formula & symmetry & system & functional & electronic specific heat coefficient C_el/T [mJ/(mol K²)] \\
\hline
intermetallic LaNiCoSn2 & P4/nmm & - & PBEsol+DMFT & 19.165 \\
zinc copper sulfide (ZnCuS2) & P-4m2 & - & PBEsol+DMFT & 6.472 \\
Sc2CoAg & P4/mmm & - & PBEsol+DMFT & 11.832 \\
intermetallic ScRu3Sn2(10-10) slab & P-3m1 & 7.8 Å thick layer & PBEsol+DMFT & 12.990 \\